DFT results

Calculations on n-type conduction in In₂SeSn (I4̄2d) with r²SCAN + spin-orbit coupling (remark: The undoped crystal's own electrons and holes change the coefficient by 10 μV/K or more up to 10¹⁸ per cm³ at 300 K, up to 10¹⁸ at 600 K and up to 10¹⁹ at 900 K, and the second set's often at heavier doping and lower temperature too. Those values hang on the gap, and on giving electrons and holes the same relaxation time. r2SCAN can close a real gap) yield a Seebeck coefficient at 900 K (doping 1e+18 per cm³) of -68 μV/K and a Seebeck coefficient at 900 K (doping 1e+19 per cm³) of -80 μV/K.

Calculations on Ag₂Bi₂In (P2₁/m) with r²SCAN+rVV10 yield a permittivity at 633 nm (ε1) of -22 and a permittivity at 633 nm (ε2) of 26.